Calculated properties

| Formula | Space group | Method | Convex hull distance ΔE_hull [meV/atom] | Cohesive energy [eV/atom] | Density of states at the Fermi level [per eV per atom] | Bare electronic specific heat coefficient γ [mJ/(mol K²)] | D_calc [g cm⁻³] | Spin-orbit-corrected formation energy per atom [eV/atom] |
|---|---|---|---|---|---|---|---|---|
| PtCuAu3 | C2/c | r²SCAN | 64 | 3.98 | 0.32 | 3.75 | 17.65 | -0.014 |